Simulation summary

Q: What does r2SCAN+rVV10 shifted to the HSE06 gap give for PuBr2Cl6 in C2/c?
A: The long-wavelength refractive index is 2.01, the electronic part of the relative permittivity (εel) is 4.03, the n at 589 nm is 2.17, the optical birefringence (λ → ∞) is 0.441, the birefringence at 589 nm is 0.560 and the direct absorption onset at α = 1 μm⁻¹ is 2.03 eV.

Task: estimate the r²SCAN result for Sc3NiRu2 in Cmmm.
Answer: density of states at the Fermi level 0.44 per eV per atom

Task: estimate the r2SCAN+U result for Pb3Cr2(PO4)4 in P21/c.
Answer: first-neighbor distance r(P–O) 1.52 Å, first-neighbor distance r(Cr–O) 1.96 Å and first-neighbor distance r(Pb–O) 2.41 Å

Q: What does r2SCAN+U give for monoclinic strontium vanadium oxide (SrVO3) in No. 11?
A: The μ_0M_s is 0.15 T.

Task: estimate the LDA result for YAu2Ge2 in I4/mmm (at 6 GPa).
Answer: cell volume per atom 18.0 Å³ per atom

Task: estimate the r²SCAN result for orthorhombic intermetallic Pd3Cu2Au7 in No. 69.
Answer: E_f -0.09 eV per atom

Task: estimate the MACE-MPA-0 (machine-learned potential) result for orthorhombic cesium gold bromide (Cs3AuBr2) in No. 71.
Answer: cell volume per atom 49.1 Å³ per atom

Task: estimate the HSE06 result for trigonal sodium barium lanthanum chloride (NaBaLaCl6) in No. 143.
Answer: frequency of the lowest Γ-point optical mode (negative values denote imaginary frequencies) 65.58 cm⁻¹

Task: estimate the r²SCAN result for tetragonal intermetallic Sr3Au in No. 123.
Answer: first-neighbor distance r(Sr–Au) 3.32 Å and nearest-neighbour Sr–Sr distance 3.61 Å

Q: What does r2SCAN with the coupling to phonons give for tetragonal intermetallic YZrAl6 in No. 123?
A: The r2SCAN Sommerfeld coefficient is 7.31 mJ/(mol K²).

Q: What does r2SCAN+rVV10 give for triclinic C10H10O7 in No. 2?
A: The n-type DOS effective mass is 5.3 m_e, the Nc at 300 K is 3.1e+20 cm^-3, the E_CB2 − E_CB1 is 0.07 eV, the valence-band hole effective mass is 16 m_e, the DOS effective mass m*_DOS (holes) is 13 m_e and the VB effective density of states at 300 K is 1.2e+21 cm^-3.

Task: estimate the r2SCAN+rVV10 result for a (11-1)-oriented surface of monoclinic Ga2Cu2Te3S in No. 5 (CuGaTeS termination above Cu, from the bulk band edges).
Answer: surface ionization energy 4.87 eV

Task: estimate the r²SCAN result for YTiNi2 in P4/mmm.
Answer: Re(ε) at 633 nm -0.10 and imaginary dielectric function ε2(633 nm) 18

Q: What does r2SCAN+rVV10 give for tetragonal barium lead phosphide (Ba5PbP2) in No. 140?
A: The 5p-projected electron count per Ba site in the occupied bands is 6.0, the DOS-weighted average of E − E_VBM over occupied Ba 5p states is -14.01 eV, the 6s-projected electron count per Pb site in the occupied bands is 1.8, the DOS-weighted average of E − E_VBM over occupied Pb 6s states is -7.54 eV, the 6p-projected electron count per Pb site in the occupied bands is 4.3 and the DOS-weighted average of E − E_VBM over occupied Pb 6p states is -0.67 eV.

Q: What does r²SCAN give for rhombohedral sodium scandium plutonium sulfide (Na3Sc3PuS8) in No. 166?
A: The Pu spin moment magnitude (with SOC) is 3.76 μB and the spin contribution to the total magnetic moment with SOC is 3.86 μB per formula unit.

Task: estimate the r2SCAN+rVV10 result for tetragonal copper beryllium tin telluride (Cu2BeSnTe4) in No. 82 (temp. 600 K).
Answer: phonon thermal conductivity in the a direction inside one 100 nm grain 2.5 W/m·K, phonon thermal conductivity in the b direction inside one 100 nm grain 2.5 W/m·K and lattice thermal conductivity along the c axis within a single 100 nm grain 2.0 W/m·K

Task: estimate the r²SCAN result for Y5In2Ge in I4/mcm.
Answer: In-site Vzz -8.85 ×10²¹ V/m², In quadrupolar asymmetry parameter ηQ 0.92, unsigned quadrupole coupling constant (QCC) of In 165 MHz, maximum indium nuclear quadrupole resonance (NQR) frequency 25.5 MHz, Ge-site Vzz 2.11 ×10²¹ V/m² and Ge quadrupolar asymmetry parameter ηQ 0.00

Task: estimate the r²SCAN result for tetragonal intermetallic BaAu2AlSn in No. 129.
Answer: cell parameter a 4.792 Å, lattice parameter c 10.68 Å, density 9.170 g/cc, mean nearest-neighbour distance 2.842 Å, distance from gold to the closest atom in its first coordination shell 2.556 Å and distance from Au to its farthest first-shell neighbor 2.938 Å

Task: estimate the r2SCAN+rVV10 result for rhombohedral Zn4Cd12TeSe15 in No. 160.
Answer: density 5.59 g/cc, decomposition energy (negative if stable) 13 meV atom⁻¹ and E_coh 2.78 eV per atom

Q: What does RPBE give for monoclinic PbAg7P3S12 in No. 14 (remark: it relaxed far from the starting structure)?
A: The cell parameter a is 11.231 Å, the unit cell dimension b is 10.478 Å, the lattice parameter c is 22.910 Å and the angle β between lattice vectors a and c is 120.32 deg.

Task: estimate the EAM (force field) result for tetragonal intermetallic FeNi5 in No. 123.
Answer: compression modulus 218 GPa

Q: What does r²SCAN give for Sr3Pd2Cu2Ge4 in Immm?
A: The mean Bader atomic volume of strontium is 19.1 Å^3, the mean Bader atomic volume of palladium is 20.7 Å^3, the mean Bader atomic volume of copper is 21.2 Å^3 and the mean Bader atomic volume of germanium is 24.1 Å^3.

Q: What does r2SCAN with HSE06 band edges give for Er on the In site in GaInBaF6 in P3m1 (defect formation energy minimized over growth conditions) (remark: further charges may be stable)?
A: The defect formation energy with EF halfway between the VBM and CBM is 3.22 eV.

Task: estimate the LDA result for ZrSn2S2Se4 in P3m1 (+1.2% uniaxial strain along [0001]).
Answer: calculated direct gap Eg,dir 0.743 eV

Task: estimate the HSE06 with spin–orbit coupling result for hexagonal potassium molybdenum selenide (KMo3Se3) in No. 176.
Answer: intrinsic electrical conductivity divided by the relaxation time at 300 K 62 ×10¹⁸ per Ω m s, intrinsic electrical conductivity divided by the relaxation time at 600 K 75 ×10¹⁸ per Ω m s and intrinsic electrical conductivity divided by the relaxation time at 900 K 77 ×10¹⁸ per Ω m s

Q: What does r2SCAN+U give for RbMnCl3·2H2O in P-1?
A: The spacing between the uppermost valence band and the next one of like spin is 0.13 eV.

Q: What does HSE06 with spin–orbit coupling give for the InAlAs (In content 50%)/InAsP (P content 56.25%) heterojunction, strained to InP (001)?
A: The conduction band step from the first layer to the second layer is -0.432 eV, the valence band step from the second layer to the first layer is -0.101 eV, the calculated bandgap of the first layer is 1.429 eV and the calculated bandgap of the second layer is 0.896 eV.

Q: What does r2SCAN with spin–orbit coupling give for rhombohedral zirconium aluminum carbide (Zr3Al4C6) in No. 166 (remark: The undoped crystal's own electrons and holes change the coefficient by 10 μV/K or more up to 10²¹ per cm³ at 300 K, up to 10²¹ at 600 K and up to 10²¹ at 900 K, and the second set's often at heavier doping and lower temperature too. Those values hang on the overlap, and on giving electrons and holes the same relaxation time. r2SCAN can close a real gap. HSE06 gives these bands no gap)?
A: The carrier concentration n = p in the undoped material at 300 K is 1.5e+21 cm^-3, the carrier concentration n = p in the undoped material at 600 K is 1.5e+21 cm^-3 and the carrier concentration n = p in the undoped material at 900 K is 1.5e+21 cm^-3.

Q: What does r²SCAN give for trigonal cesium sodium plutonium oxide (Cs3NaPu2O9) in No. 164?
A: The calculated band gap is 1.62 eV.

Task: estimate the r²SCAN result for hexagonal InHf4AsN2 in No. 187.
Answer: unsigned quadrupole coupling constant (QCC) of As 17.8 MHz, maximum arsenic nuclear quadrupole resonance (NQR) frequency 8.88 MHz, N-site Vzz -0.36 ×10²¹ V/m², N quadrupolar asymmetry parameter ηQ 0.00, unsigned quadrupole coupling constant (QCC) of N 0.177 MHz and maximum nitrogen nuclear quadrupole resonance (NQR) frequency 0.133 MHz

Q: What does r²SCAN give for MgZrInAl in Pmmm?
A: The first-neighbor distance r(Mg–In) is 3.00 Å and the first-neighbor distance r(Zr–Al) is 3.00 Å.

Task: estimate the HSE06 result for ilmenite NbLiO3.
Answer: calculated direct gap Eg,dir 5.618 eV and directionally averaged hole effective mass (harmonic mean) 1.676 m_e
In experiments on NbLiO3 (R3c), the smallest direct gap is 3.9 eV (single crystal, 298 K, direct transition).